crystal  space group  functional  remark  result
NaPbYBr6  P-31c, no. 163  r2SCAN+rVV10  -  average Bader volume per Na atom 9.2 Å^3; average Bader volume per Pb atom 25.6 Å^3; average Bader volume per Y atom 14.8 Å^3; average Bader volume per Br atom 40.4 Å^3
CsAgDyCl5  C2/c, no. 15  r2SCAN+rVV10  4f levels left out  E_hull 61 meV atom⁻¹; mass per unit volume 3.88 g cm⁻³
CsGa7  R-3m, no. 166  HSE06 with spin–orbit coupling  -  σ/τ (undoped, 300 K) 130 ×10¹⁸ per Ω m s; σ/τ (undoped, 600 K) 130 ×10¹⁸ per Ω m s; σ/τ (undoped, 900 K) 120 ×10¹⁸ per Ω m s
Cu3Al5As2Se6  I-43m, no. 217  r2SCAN+rVV10  -  calculated band gap 1.64 eV